Within r2SCAN meta-GGA, Sr5Zn6 (Cmmm) is found to have a mean Bader basin volume (Sr) of 24.0 Å³ and a mean Bader basin volume (Zn) of 34.4 Å³. Within r2SCAN meta-GGA, Ni2PtRh (I4/mmm, no. 139) is found to have a mean Bader basin volume (Ni) of 10.1 Å³, a mean Bader basin volume (Rh) of 14.2 Å³ and a mean Bader basin volume (Pt) of 16.6 Å³. Within r²SCAN+rVV10, HfSe4V (C2/m, no. 12) is found to have a mean Bader basin volume (Hf) of 12.8 Å³, a mean Bader basin volume (V) of 10.2 Å³ and a mean Bader basin volume (Se) of 29.5 Å³. Au2AlTe3 (Cc) was studied in r²SCAN+rVV10, where its mean Bader basin volume (Au) equals 28.3 Å³, its mean Bader basin volume (Al) equals 9.2 Å³ and its mean Bader basin volume (Te) equals 37.2 Å³. Within r2SCAN meta-GGA, AsLaPt (I41md, no. 109) is found to have a mean Bader basin volume (La) of 21.4 Å³, a mean Bader basin volume (Pt) of 25.0 Å³ and a mean Bader basin volume (As) of 21.9 Å³. Cu3SiSr (P4/nmm, no. 129) was studied in r2SCAN meta-GGA, where its mean Bader basin volume (Sr) equals 17.8 Å³, its mean Bader basin volume (Cu) equals 17.0 Å³ and its mean Bader basin volume (Si) equals 18.9 Å³. AgCa3Zn2 (P4/mmm, no. 123) was studied in r2SCAN meta-GGA, where its mean Bader basin volume (Ca) equals 15.3 Å³, its mean Bader basin volume (Ag) equals 35.2 Å³ and its mean Bader basin volume (Zn) equals 33.2 Å³. Within r2SCAN meta-GGA, FeHf2Ta (P4/mmm, no. 123) is found to have a mean Bader basin volume (Hf) of 15.2 Å³, a mean Bader basin volume (Ta) of 23.4 Å³ and a mean Bader basin volume (Fe) of 17.5 Å³. IrSr4Zn3 (Pmm2, no. 25) was studied in r2SCAN meta-GGA, where its mean Bader basin volume (Sr) equals 23.5 Å³, its mean Bader basin volume (Ir) equals 39.5 Å³ and its mean Bader basin volume (Zn) equals 34.2 Å³. Zn3V2Si4O14 (C2/c) was studied in r²SCAN+U, where its mean Bader basin volume (Zn) equals 11.0 Å³, its mean Bader basin volume (V) equals 8.1 Å³, its mean Bader basin volume (Si) equals 2.7 Å³ and its mean Bader basin volume (O) equals 14.1 Å³. Within r²SCAN+rVV10, NaPuSr2Te4 (P2/m, no. 10) is found to have a mean Bader basin volume (Na) of 10.1 Å³, a mean Bader basin volume (Sr) of 20.4 Å³, a mean Bader basin volume (Pu) of 23.8 Å³ and a mean Bader basin volume (Te) of 50.4 Å³. Within r2SCAN meta-GGA, Cu2LaZn10 (Fmmm, no. 69) is found to have a mean Bader basin volume (La) of 21.5 Å³, a mean Bader basin volume (Cu) of 13.6 Å³ and a mean Bader basin volume (Zn) of 15.0 Å³. Within r²SCAN+rVV10, AuAsTe (Pca21) is found to have a mean Bader basin volume (Au) of 24.1 Å³, a mean Bader basin volume (As) of 23.7 Å³ and a mean Bader basin volume (Te) of 30.1 Å³. Within r²SCAN+rVV10, Bi4TiZr (I422, no. 97) is found to have a mean Bader basin volume (Zr) of 16.5 Å³, a mean Bader basin volume (Ti) of 13.5 Å³ and a mean Bader basin volume (Bi) of 30.2 Å³. AlYZn (P63/mmc, no. 194) was studied in r2SCAN meta-GGA, where its mean Bader basin volume (Y) equals 16.7 Å³, its mean Bader basin volume (Zn) equals 25.3 Å³ and its mean Bader basin volume (Al) equals 20.0 Å³. Within r2SCAN meta-GGA, HfTiPd2Sn2 (Pm) is found to have a mean Bader basin volume (Hf) of 15.2 Å³, a mean Bader basin volume (Ti) of 11.9 Å³, a mean Bader basin volume (Pd) of 23.2 Å³ and a mean Bader basin volume (Sn) of 24.3 Å³. Within r2SCAN meta-GGA, La2NiScS5 (Cmc21) is found to have a mean Bader basin volume (La) of 20.2 Å³, a mean Bader basin volume (Ni) of 12.4 Å³, a mean Bader basin volume (Sc) of 10.3 Å³ and a mean Bader basin volume (S) of 25.1 Å³. Within r²SCAN+rVV10, C16H14CdO7 (P-1) is found to have a mean Bader basin volume (Cd) of 14.3 Å³, a mean Bader basin volume (H) of 5.2 Å³, a mean Bader basin volume (C) of 9.4 Å³ and a mean Bader basin volume (O) of 14.6 Å³. Within r2SCAN meta-GGA, Ge3Pt2Y (C2/m, no. 12) is found to have a mean Bader basin volume (Y) of 14.5 Å³, a mean Bader basin volume (Pt) of 22.7 Å³ and a mean Bader basin volume (Ge) of 16.5 Å³. ullmannite-type BiIrSe was studied in r2SCAN meta-GGA, where its mean Bader basin volume (Bi) equals 22.4 Å³, its mean Bader basin volume (Ir) equals 20.4 Å³ and its mean Bader basin volume (Se) equals 21.0 Å³. Cl6Eu4O (P63mc, no. 186) was studied in r²SCAN+rVV10, where its mean Bader basin volume (Eu) equals 19.5 Å³, its mean Bader basin volume (O) equals 14.4 Å³ and its mean Bader basin volume (Cl) equals 28.8 Å³. Ag2Hg7P8I6 (C2/m) was studied in r²SCAN+rVV10, where its mean Bader basin volume (Ag) equals 19.5 Å³, its mean Bader basin volume (Hg) equals 24.4 Å³, its mean Bader basin volume (P) equals 19.7 Å³ and its mean Bader basin volume (I) equals 38.2 Å³. Within r2SCAN meta-GGA, CoNiZn2 (Cmmm, no. 65) is found to have a mean Bader basin volume (Co) of 12.1 Å³, a mean Bader basin volume (Ni) of 12.0 Å³ and a mean Bader basin volume (Zn) of 11.5 Å³. FrPt2S3 (R-3m, no. 166) was studied in r²SCAN+rVV10, where its mean Bader basin volume (Fr) equals 40.9 Å³, its mean Bader basin volume (Pt) equals 19.3 Å³ and its mean Bader basin volume (S) equals 24.3 Å³.